## ZrGeHf₄O₁₂ in I222, orthorhombic
DFT (PBE) results
unit cell volume (36 atoms): 852.7 Å³

## Zr₂SnPt₃Se₆Te₆ in Cm, monoclinic
rVV10 results
unit cell volume (36 atoms): 952.6 Å³

## Ba2SrMg in P4/mmm
r2SCAN+SOC results
unit cell volume (Z = 1): 209.2 Å³

## TlSrF₃ in Pm-3m, cubic
SevenNet-l3i5 (machine-learned potential) results
unit cell volume: 108.6 Å³
number of formula units Z: 1

## marcasite-type ruthenium diantimonide in Pnnm, orthorhombic
vdW-DF-cx results
unit cell volume (6 atoms): 127.1 Å³

## Ta₁₈MoGe₁₁ in C2, monoclinic
r2SCAN meta-GGA results
unit cell volume (Z = 2): 997.8 Å³
volume per atom: 16.63 Å³

## Sr4MgIn in P4/mmm
r2SCAN meta-GGA results
unit cell volume: 252.7 Å³
number of formula units Z: 1

## ReB2-type RuB2 in P63/mmc
r2SCAN meta-GGA results
unit cell volume (Z = 2): 53.22 Å³
volume per atom: 8.870 Å³

## TaTi4C5 in R-3m
r2SCAN+rVV10 results
unit cell volume (hexagonal axes, Z = 3): 310.3 Å³

## BaHfTe₃ in Pnma, orthorhombic
r2SCAN+rVV10 results
unit cell volume (20 atoms): 665.2 Å³

## rutile MnF2 in P42/mnm
PET-OMat-S (machine-learned potential) results
unit cell volume: 82.83 Å³
number of atoms in the cell: 6

## C₁₇H₁₉MnO₂ in P-1, triclinic
r2SCAN+rVV10 results
unit cell volume (78 atoms): 670.8 Å³

## CaLuSeS in P4mm, tetragonal
HSE06 hybrid DFT results
unit cell volume (8 atoms): 178.1 Å³

## Hf₇Te₈ in P4mm, tetragonal
r2SCAN+D4 results
unit cell volume (Z = 1): 406.1 Å³

## LaErCl₆ in P-3, trigonal
r2SCAN+rVV10 results
unit cell volume (Z = 2): 393.4 Å³

## PtRuGeSi in Pm
PET-OMat-S (machine-learned potential) results
unit cell volume: 121.1 Å³
number of atoms in the cell: 8